Calculated properties

Crystal	Space group	Functional	Remark	Result
hexagonal HfPdIn	P6_3/mmc, No. 194	MACE-MPA-0 (machine-learned potential)	-	unit cell volume 114.3 Å³; number of formula units Z 2
VCd3	Pm-3m	BEEF-vdW	not the ground state	unit cell volume (Z = 1) 83.83 Å³
tetragonal Fe2Co2PtAu3	P4mm, No. 99	MACE-MPA-0 (machine-learned potential)	-	unit cell volume (8 atoms) 118.5 Å³
Si13C	Imm2	DFT (PBEsol)	-	unit cell volume (28 atoms) 515.0 Å³; volume per atom 18.39 Å³
tetragonal CuIn5S4Se4	P-42m, No. 111	DFT (r2SCAN)	-	unit cell volume (Z = 1) 373.0 Å³
cubic Sc3AuO	Pm-3m, No. 221	DFT (PBE)	-	unit cell volume (5 atoms) 83.80 Å³
trigonal NaLi2YP2	P-3m1, No. 164	DFT (r2SCAN)	-	unit cell volume (6 atoms) 105.8 Å³
cubic HfAgCu4	F-43m, No. 216	hybrid DFT (HSE06)	-	unit cell volume 338.1 Å³; number of formula units Z 4
Sr3SiO	P63cm	hybrid DFT (HSE06)	-	unit cell volume 780.6 Å³; number of atoms in the cell 30
monoclinic RhPd2Sb4	C2/m, No. 12	DFT (r2SCAN)	-	unit cell volume 301.3 Å³; number of formula units Z 2
Zr3Ti2N5	I4/mmm	PET-OMat-S (machine-learned potential)	-	unit cell volume (20 atoms) 225.4 Å³
cubic Ba2GaVO6	Fm-3m, No. 225	DFT (LDA)	-	unit cell volume 476.7 Å³; number of formula units Z 4